Computed values

| compound | space group | system | method | remark | result |
|---|---|---|---|---|---|
| Fm-3m LaN(100) on P63/mmc LaSeF(10-10) | - | - | r²SCAN+rVV10 with HSE06 band edges | - | valence-band offset (LaN minus LaSeF) 1.65 eV; conduction-band offset (LaN minus LaSeF) -0.16 eV |
| Au2 Cu2 Ga1 | C2/c | - | r2SCAN | - | D(EF) 0.26 per eV per atom |
| In(101)/MgO(001) | - | - | r²SCAN+rVV10 | this method failed a lab check: a work of adhesion's change between two substrates | ideal work of separation 0.48 J/m2; work of adhesion (capped at twice the metal surface energy) 0.48 J/m2; wetting angle 95 degrees |
| Mo0.25Ge0.75O2 | P42/mnm | random alloy | r²SCAN+U | - | ΔHf -1.9 eV/atom |
| B2 Cs1 Nb1 O6 | Pmn21 | - | GW (G₀W₀@r²SCAN) | - | calculated Eg (direct) 6.12 eV; quasiparticle residue at the top of the valence band 0.76; quasi-particle pole strength at the conduction band bottom 0.80; calculated E_gap with SO coupling 5.80 eV; calculated spin-orbit-corrected direct band-gap energy 6.11 eV |
| BaxSr1−xHfO3 (x = 0.5)/PbSnO3 heterostructure, strained to PbHf0.75Sn0.25O3 (001) | - | - | a dielectric-dependent hybrid+SOC | - | valence-band offset (Ba0.5Sr0.5HfO3 minus PbSnO3) -0.807 eV; calculated energy gap of Ba0.5Sr0.5HfO3 5.969 eV; calculated energy gap of PbSnO3 3.046 eV |
| Ag2 P1 Rb4 Sb1 | Amm2 | - | r²SCAN+rVV10 | - | bulk elastic modulus 21 GPa |
| Mn1 Ta2 | I4/mmm | - | r2SCAN | - | bulk elastic modulus 236 GPa |
| YOF(0001) covered by AgScSe2(0001), fit 2 | - | - | r²SCAN+rVV10 with HSE06 band edges | - | valence-band offset (AgScSe2 minus YOF) 3.52 eV; conduction-band offset (AgScSe2 minus YOF) -1.78 eV |
| Mg7 Mn5 O12 | P3m1 | - | r²SCAN+U and HSE06 | signs depend on the cell's orientation | piezoelectric coefficient d15 0.0 pC/N; piezoelectric coefficient d22 0.0 pC/N; piezoelectric coefficient d31 0.0 pC/N; piezoelectric coefficient d33 0.0 pC/N |
| alpha-BeH2 | Ibam | at 300 K | r2SCAN | - | lattice thermal conductivity 15 W/m-K; isotopically pure κph 15 W/m-K; κph with boundary scattering for 100 nm grains 11 W/m-K; lattice contribution to the thermal diffusivity 7.4 mm²/s; CV 2.05 MJ/(m³ K); specific-heat-weighted anharmonic phonon linewidth in percent of frequency 2.5 |
| O10 Pb4 Zr3 | I4/mmm | in the unit cell of Ba4Zr3O10 | HISS | - | calculated energy gap 3.6 eV |
| F8 Ge2 Sn1 | C2/m | - | r²SCAN+rVV10 | - | E_above_hull 88 meV/atom; cohesive energy Ec 4.13 eV/atom; ρ_calc 4.25 g/cm³; spin-orbit-corrected formation energy per atom -2.426 eV/atom |
| Mo3 Ni2 W3 | P4mm | - | MACE-MPA-0 (machine-learned potential) | without LO-TO splitting | highest-frequency Γ mode without LO–TO splitting 191 cm^-1 |
| bixbyite In2O3 | - | indium-site germanium | HSE06 | - | spin magnetic moment in the +1 charge state 0 μ_B |
| CuAuAl | I4mm | - | r2SCAN | - | Al NQCC (absolute value) 2.68 MHz; Al NQR frequency ν_NQR (highest line) 0.805 MHz |